Q: What does r²SCAN give for strontium yttrium oxide (R3m)?
A: The self-trapping energy of the hole polaron is 0.59 eV and the position of the hole polaron level relative to the valence band edge is 1.61 eV.

Task: estimate the r²SCAN result for MgZn2Mo2O9 (P21/m).
Answer: self-trapping energy of the hole polaron 0.51 eV and position of the hole polaron level relative to the valence band edge 1.26 eV